| crystal | symmetry | method | remark | net moment [μB/formula unit] |
|---|---|---|---|---|
| ErCrF6 | Fm-3m | r²SCAN | 4f moments left out; the magnetic order is undecided | 3.00 |